Q: What does DFT (r2SCAN) give for Cu3AmS3 (space group P-31m)?
A: The g(E_F) is 0.51 per eV per atom.

Q: What does DFT (PBEsol) give for Zr2TaNbGe2 (space group Immm) (+1.5% biaxial strain in the (001) plane)?
A: The lowest zone-centre optic mode frequency (negative when imaginary) is 110.5 cm^-1.

Q: What does PBE0 give for a Mg–Lu defect pair (Mg_Hf–Lu_Hf) in baddeleyite-type HfO2 (remark: the host may rearrange around Lu_Hf–Mg_Hf(0); the host may rearrange around Lu_Hf–Mg_Hf(-1))?
A: The acceptor level (0/-) above E_v is 1.40 eV.

Q: What does DFT (r2SCAN) give for CsMg3ZnP3 (space group Pmm2, orthorhombic)?
A: The Cs 5p electron count per atom (filled states) is 6.0, the barycentre of the filled part of the Cs 5p band referenced to the valence band edge E_v is -8.41 eV, the Zn 3d electron count per atom (filled states) is 10, the barycentre of the filled part of the Zn 3d band referenced to the valence band edge E_v is -6.76 eV, the P 3p electron count per atom (filled states) is 4.9 and the barycentre of the filled part of the P 3p band referenced to the valence band edge E_v is -1.72 eV.

Q: What does r2SCAN with HSE06 band edges give for a Mg atom occupying a Sc lattice site (Mg_Sc) in RbBaScSi3O9 (space group P21/c, monoclinic) (remark: further charges may be stable)?
A: The zero-phonon line (ZPL) for electron capture at q = 0 is 4.51 eV, the lattice relaxation energy for electron capture by the 0 charge state is 1.36 eV, the average phonon energy for electron capture in charge state 0 is 83 meV, the lower limit on the Huang–Rhys factor for electron capture by a center of charge 0 is 16.4, the classical electron capture barrier for charge state 0 is 1.82 eV and the vertical emission energy for radiative electron capture by the 0 state is 3.15 eV.

Task: estimate the DFT (r2SCAN) result for Mn2As (space group Pm).
Answer: Mn 3d projected DOS at the Fermi level (states/eV per Mn atom) 0.56, As 4s projected DOS at the Fermi level (states/eV per As atom) 0.010 and As 4p projected DOS at the Fermi level (states/eV per As atom) 0.085

Q: What does r2SCAN with HSE06 band edges give for InAlP2(001) contacted by NiGe (remark: this method failed a lab check: a barrier's change between two contacts on one III–V crystal; this method failed a lab check: a barrier's change between two nitrides or other such compounds on Si or Ge)?
A: The φ_Bn is 1.18 eV and the φ_Bp is 1.05 eV.

Q: What does DFT (r2SCAN) give for Sr2Mn2O4Te (space group Pnma, orthorhombic)?
A: The average Bader volume of Sr is 18.5 Å3, the average Bader volume of Mn is 9.5 Å3, the average Bader volume of O is 14.7 Å3 and the average Bader volume of Te is 44.3 Å3.

Q: What does DFT (r2SCAN) give for NbNiP (space group Pnma, orthorhombic)?
A: The r.m.s. amplitude of vibration of niobium parallel to the a axis at 298 K is 0.056 Å, the rms displacement of Nb along the b axis at 298 K is 0.061 Å, the √⟨u_c²⟩ of Nb at 298 K is 0.057 Å, the r.m.s. amplitude of vibration of nickel parallel to the a axis at 298 K is 0.070 Å, the rms displacement of Ni along the b axis at 298 K is 0.068 Å and the √⟨u_c²⟩ of Ni at 298 K is 0.070 Å.

Task: estimate the DFT (r2SCAN) result for MnFe2PtN (space group P4/mmm, tetragonal).
Answer: real permittivity ε′ at 633 nm 6.9 and optical dielectric constant (imaginary part, 633 nm) 16

Task: estimate the r2SCAN+U result for the (10-11) surface of calcite-type VBO3 (space group R-3c) (ending in half a plane of BO over O).
Answer: averaged surface energy E_surf 1.61 J m-2, occupied surface-state level above the bulk VBM 0.81 eV and mean surface stress (f_xx + f_yy)/2 (tension positive) -0.6 N/m

Q: What does r2SCAN+rVV10 give for CuAt (space group I4/m, tetragonal)?
A: The energy above the convex hull is 4 meV atom⁻¹, the density ρ is 7.30 g/cm^3 and the formation energy with SOC is 0.057 eV per atom.